Calculated properties

Crystal, Space group, System, Method, Calculated energy band gap [eV], measured
WCoCa2O6, "C2/m, #12", -, DFT-HSE06, 3.17, -
Cs3KAg2Sb2, Pm, -, DFT-HSE06, 1.64, -
Ca15Sn16RuO48, R3, -, B3LYP, 2.41, -
2H-CuYO2, "P6_3/mmc, #194", (0001) plane strained biaxially by +1%, DFT-HSE06, 3.91, unstrained CuYO2 (phase not stated): optical gap 3.5 eV